First-principles data

Q: What does AMSET without the carriers' screening of phonons (r²SCAN's bands fitted to HSE06's, with spin-orbit coupling) give for chalcopyrite zinc silicon arsenide (#122)?
A: The p-type carrier mobility at 600 K computed with AMSET is 125 cm2/V·s, the peak thermoelectric power factor (PF) for holes calculated with AMSET at 600 K is 39.0 μW/(cm K²), the thermoelectric power from AMSET for 10¹⁹ holes/cm³ at 600 K is 357 μV/K, the dimensionless figure of merit at 600 K, optimized over hole concentration, for an assumed phonon thermal conductivity is 0.96, the hole drift mobility along the second-best axis at T = 600 K from AMSET is 116 cm2/V·s and the inverse hole lifetime due to polar phonons in the impurity-free crystal at 600 K is 28.3 per ps.

Q: What does AMSET without the carriers' screening of phonons (r²SCAN's bands fitted to HSE06's, with spin-orbit coupling) give for monoclinic Zn2TeS (#8)?
A: The p-type carrier mobility at 600 K computed with AMSET is 22 cm2/V·s, the peak thermoelectric power factor (PF) for holes calculated with AMSET at 600 K is 11.3 μW/(cm K²), the thermoelectric power from AMSET for 10¹⁹ holes/cm³ at 600 K is 387 μV/K, the dimensionless figure of merit at 600 K, optimized over hole concentration, for an assumed phonon thermal conductivity is 0.49, the hole drift mobility along the second-best axis at T = 600 K from AMSET is 8 cm2/V·s and the inverse hole lifetime due to polar phonons in the impurity-free crystal at 600 K is 143.7 per ps.